First-principles data

r2SCAN+rVV10 run on GaScSe₅Sr₂ (Cmc2₁) finished: volume per atom = 26 A^3/atom
r²SCAN run on Cu₃As₀.₈₇₅Sb₀.₁₂₅Se₄ (I4̄2m), disordered solid solution finished: volume per atom = 22 A^3/atom
r²SCAN run on DyO₈Rb₃Ta₂ (P3̄m1) finished: volume per atom = 19 A^3/atom
r2SCAN+rVV10 run on ScBi3As4 (C2) finished: volume per atom = 25 A^3/atom